## Hg3Ga2I2 (P2/m)
r2SCAN+rVV10 results
plasma frequency: 3.11 eV
rms Fermi velocity: 7.54 ×10⁵ m/s
resistivity times mean free path: 40.6 ×10⁻¹⁶ Ω m²
lowest plasma frequency: 1.48 eV
highest plasma frequency: 4.80 eV
resistivity times mean free path along best axis: 18.0 ×10⁻¹⁶ Ω m²

## AgScSbS4 (Imma)
DFT (r2SCAN) results
plasma frequency: 2.28 eV
rms Fermi velocity: 3.86 ×10⁵ m/s
resistivity times mean free path: 38.0 ×10⁻¹⁶ Ω m²
lowest plasma frequency: 1.82 eV
highest plasma frequency: 2.68 eV
resistivity times mean free path along best axis: 30.9 ×10⁻¹⁶ Ω m²

## Sc2In3 (P4/m)
DFT (r2SCAN) results
plasma frequency: 3.22 eV
rms Fermi velocity: 3.69 ×10⁵ m/s
resistivity times mean free path: 19.7 ×10⁻¹⁶ Ω m²
lowest plasma frequency: 3.10 eV
highest plasma frequency: 3.44 eV
resistivity times mean free path along best axis: 15.9 ×10⁻¹⁶ Ω m²

## MnCaB<sub>4</sub> (Pbam, #55)
DFT (r2SCAN) results
plasma frequency: 1.53 eV
rms Fermi velocity: 2.51 ×10⁵ m/s
resistivity times mean free path: 55.1 ×10⁻¹⁶ Ω m²
lowest plasma frequency: 1.43 eV
highest plasma frequency: 1.60 eV
resistivity times mean free path along best axis: 49.3 ×10⁻¹⁶ Ω m²